Q: What does r2SCAN+U give for NiTiF6 (space group R-3, No. 148)?
A: The maximum spin moment within an atomic sphere is 1.76 Bohr magnetons.

Task: estimate the r2SCAN+U result for Ba3CrNp2O9 (space group Cm).
Answer: maximum spin moment within an atomic sphere 2.54 Bohr magnetons